Calculated properties

PBEsol gives LiCrSe2 (space group R-3m) (remark: other calculations of this phase find no net moment) a total spin moment per formula unit of 3.0 μB. r²SCAN+rVV10 gives Cs₆In₃As₅ (space group Cmce) a magnetic moment of 0.00 μB/formula unit. r2SCAN predicts that Cs2PoS2 (space group Immm) has a magnetic moment of 0.00 μB/formula unit. r²SCAN+rVV10 gives K2AgTaS4 (space group Fddd) a magnetic moment of 0.00 μB per formula unit. PBEsol gives Na₂Ni₃SbO₈ (space group R3̄m) (remark: another spin order may be lower) a total spin moment of 3.00 μB per formula unit. r2SCAN gives Ba₃Sc₂V₂P₂O₅ (space group I4/mmm) a total magnetic moment per formula unit of 0.00 μB. HSE06 predicts that NdPd₂Sn₂ (space group I4/mmm) (remark: doubtful: the cell isn't fully relaxed; another spin order may be lower) has a total magnetic moment of 3.85 μB per formula unit. r2SCAN gives BaPdS2 (space group Cmcm) a magnetic moment of 0.00 μB per formula unit. r²SCAN-L predicts that Sr2CoO2Cl2 (space group I4/mmm) (remark: other calculations of this phase find no net moment) has a total spin moment per formula unit of 2.49 μB. r²SCAN+U predicts that Ba₂NbVO₆ (space group I4/mmm) has a net magnetic moment of 0.00 μB/formula unit. r2SCAN gives Fe₄GaPb (space group Amm2) a magnetic moment per formula unit of 10.27 μB. PBEsol gives CrFe2Al (space group Fm-3m) (remark: other calculations of this phase find no net moment) a magnetic moment of 0.94 μB per formula unit. PBEsol predicts that VCr₅Co₄ (space group P4/mmm) (remark: another spin order may be lower) has a magnetic moment of 10.82 μB per formula unit. r²SCAN+rVV10 gives BaNp₂S₄ (space group Cmcm) a magnetic moment per formula unit of 8.00 μB. r2SCAN gives Ba₂Ca₈Mg (space group P4/mmm) a magnetic moment of 0.00 μB per formula unit. r²SCAN+rVV10 predicts that LaY₃P₄ (space group C2/m) has a magnetic moment per formula unit of 0.00 μB. HISS predicts that CrWPt₂ (space group C2/m) (remark: another spin order may be lower) has a magnetic moment per formula unit of 3.05 μB. r2SCAN gives RuCu₅Al₄ (space group P3m1) (remark: another spin order may be lower) a total magnetic moment of 1.07 μB/formula unit. r²SCAN+U gives SrLa₂Fe₂O₇ (space group I4mm) a total magnetic moment per formula unit of 0.00 μB. HSE06 predicts that CaAs2P (space group P-1) has a total spin moment per formula unit of 0.00 μB. PBE gives Pd₃NiSb₁₂ (space group R3̄) a total magnetic moment of 0.00 μB per formula unit. r2SCAN predicts that In₃CrO₆ (space group Ia3̄) has a total magnetic moment per formula unit of 0.00 μB. OFR2 gives MAX-phase Cr₂GaN (remark: other calculations of this phase find no net moment) a total magnetization per formula unit of 4.42 Bohr magnetons. r²SCANh predicts that rhombohedral YOF (space group R-3m) has a total magnetic moment per formula unit of 0.00 μB.